Computed values

Calculations on monoclinic Sn4Ac2Ca3 (space group P2_1/c) with r²SCAN yield a shear modulus of 32 GPa and a modulus of elasticity of 77 GPa.

With r²SCAN+rVV10, we obtain for orthorhombic TiCrRb2S4 (space group Fddd) a CBM effective mass of 1.50 m_e.

Calculations on triclinic AuPdAg2Cl8 (space group P-1) with r²SCAN+rVV10 yield a V/N of 23 Å³/atom.

With r²SCAN, of the electrons alone, at long wavelengths, we obtain for CaSO4 (space group P6222) a refractive index anisotropy (Δn) of 0.066 and a refractive index n of 1.529. Measurements on it find a refractive index of 1.505 (soluble anhydrite). Measurements on CaSO4 (anhydrite, Cmcm) find a size of the birefringence of 0.045 (at 589 nm).

With HSE, we obtain for triclinic VAg2BaSeS3 (space group P1) a theoretical minimum vertical gap between the valence and conduction bands of 0.38 eV.

With r²SCAN, we obtain for rhombohedral Zn2Ir7La3 (space group R-3m) a resistivity–mean free path product along the worst axis of 43.5 ×10⁻¹⁶ Ω m².

Calculations on TiFe7 (space group Im-3m) with r²SCAN yield a ρ of 7.58 g/cc.

With r²SCAN, we obtain for rhombohedral Al3Ga3Ag2 (space group R32) a ρ of 6.178 g/cc, a mean nearest-neighbor separation of 2.640 Å, a lattice parameter a of 7.280 Å, a unit-cell parameter c of 8.887 Å and a mean Ga-site bond distance (CN = 14) of 2.994 Å.

With r²SCAN+U+rVV10, we obtain for Tl2Cu2MnBr6 (space group C2/m) a mean Tl Bader volume of 32.3 Å3, a mean Cu Bader volume of 15.2 Å3, a mean Mn Bader volume of 12.1 Å3 and a mean Br Bader volume of 33.3 Å3.

Calculations on monoclinic Pt2Pd8Rh (space group C2/m) with r²SCAN yield a net magnetic moment μ of 0.5 Bohr magnetons per atom.

With r²SCAN+rVV10, we obtain for monoclinic VTiTe4 (space group C2/m) a net magnetic moment μ of 0.0 Bohr magnetons per atom.

Calculations on hexagonal SnNiY (space group P-62m) with r²SCAN yield a CIE L* of 75, a CIELAB a* of 8, a b* coordinate in CIELAB colour space of 1 and a CIELAB chroma C* of 8.

Calculations on cubic GaZnRhIr (space group F-43m) ((110)-plane biaxial strain: +3%, cell clamped out of plane) with MACE-MPA-0 (machine-learned potential) (remark: without LO-TO splitting) yield a top zone-centre optical mode of 176 1/cm.

Calculations on Sc2GaAlC (space group P4/mmm) with r²SCAN yield a resistivity–mean free path product along the worst axis of 53.2 ×10⁻¹⁶ Ω m².

Calculations on the neutral V_Al defect in cubic Al16Rh7Zr6 (space group Fm-3m) (32f (0.34, 0.34, 0.34), under aluminum-rich growth conditions) with r²SCAN yield a formation energy of 2.5 eV.

Calculations on trigonal Pd2IrMg6 (space group P-3m1) with r²SCAN yield a resistivity–mean free path product along the worst axis of 14.9 ×10⁻¹⁶ Ω m².